First-principles data

crystal; space group; functional; result
Ca2RuZnN; No. 123; r²SCAN; "ε2^inter(0.5 eV) 36; ε2^inter(0.75 eV) 25; ε2^inter(1 eV) 28; ε2^inter(1.25 eV) 27; ε2^inter(1.5 eV) 21; ε2^inter(2 eV) 13"
Y2Cu2Sb; No. 127; r²SCAN; "ε2^inter(0.5 eV) 23; ε2^inter(0.75 eV) 28; ε2^inter(1 eV) 39; ε2^inter(1.25 eV) 34; ε2^inter(1.5 eV) 25; ε2^inter(2 eV) 18"
La2Pd6B; No. 164; r²SCAN; "ε2^inter(3 eV) 16; ε2^inter(5 eV) 10"
HfVW; No. 74; r²SCAN; "ε2^inter(3 eV) 19; ε2^inter(5 eV) 10"
NbPdCu; P-6m2; r²SCAN; "ε2^inter(3 eV) 17; ε2^inter(5 eV) 7.8"
ScZrS2; R3m; r²SCAN; "ε2^inter(0.5 eV) 24; ε2^inter(0.75 eV) 39; ε2^inter(1 eV) 31; ε2^inter(1.25 eV) 26; ε2^inter(1.5 eV) 24; ε2^inter(2 eV) 13"
TiRhIrGe; No. 119; r²SCAN; "ε2^inter(3 eV) 30; ε2^inter(5 eV) 10"
Ca7Al13; No. 164; r²SCAN; "ε2^inter(0.5 eV) 80; ε2^inter(0.75 eV) 50; ε2^inter(1 eV) 41; ε2^inter(1.25 eV) 30; ε2^inter(1.5 eV) 22; ε2^inter(2 eV) 19"
ordered MgIn0.2Ga0.8; No. 123; r²SCAN; "ε2^inter(0.5 eV) 100; ε2^inter(0.75 eV) 42; ε2^inter(1 eV) 14; ε2^inter(1.25 eV) 6.3; ε2^inter(1.5 eV) 3.8; ε2^inter(2 eV) 2.0"
Mg2Ag5Al3; No. 12; r²SCAN; "ε2^inter(3 eV) 10; ε2^inter(5 eV) 2.6"
ZnAlSn2As4; No. 121; r2SCAN+rVV10; "ε2^inter(0.5 eV) 5.3; ε2^inter(0.75 eV) 7.4; ε2^inter(1 eV) 6.0; ε2^inter(1.25 eV) 2.9; ε2^inter(1.5 eV) 4.6; ε2^inter(2 eV) 1.9"
ErPdGa2; No. 63; r²SCAN; "ε2^inter(3 eV) 11; ε2^inter(5 eV) 10"